Formula & Space group & Case & Theory & Remark & E$_{f}$ [eV atom⁻¹] \\
\hline
SrK$_{3}$Te & P4/nmm & - & r2SCAN & - & -0.76 \\
Fe$_{2}$MnNb$_{3}$ & P4/mmm & - & PBEsol & - & -0.10 \\
Ti$_{2}$ZrSe$_{6}$ & P$\bar{3}$m1 & - & rVV10 & - & -1.14 \\
SnTiS$_{2}$ & R$\bar{3}$m & - & r2SCAN & - & -1.11 \\
Rb$_{2}$B$_{2}$S$_{7}$ & C2/c & - & r2SCAN+rVV10 & - & -0.78 \\
Tl$_{2}$B$_{12}$H$_{12}$ & Fm$\bar{3}$ & - & r2SCAN & - & -0.24 \\
Au12Sn3Sb & Fmm2 & - & r2SCAN & - & 0.01 \\
NbLi$_{5}$O$_{4}$ & P2$_{1}$/m & spin polarization neglected & r2SCAN & - & -2.16 \\
InBa$_{2}$O$_{3}$Br & P4/nmm & - & MS1 & - & -2.36 \\
Ge$_{4}$Si$_{7}$C & P3m1 & - & LDA & doubtful: it includes the strain energy of another functional's geometry & 0.23 \\
BiY$_{2}$Li$_{3}$Se$_{6}$ & C2/m & - & r2SCAN & - & -1.58 \\
GeIrF$_{6}$ & R$\bar{3}$ & - & LDA & doubtful: it includes the strain energy of another functional's geometry & -1.82 \\
Bi$_{2}$Zr$_{4}$Sb & I$\bar{4}$2d & - & r2SCAN & - & -0.54 \\
Zr$_{2}$Hf$_{2}$AcRa$_{3}$O$_{12}$ & Pn$\bar{3}$m & - & r2SCAN & - & -3.52 \\
Zr3Ir2In3 & P-62m & - & PBEsol & - & -0.65 \\
AgBO$_{2}$ & C2/m & - & PBEsol & - & -1.51 \\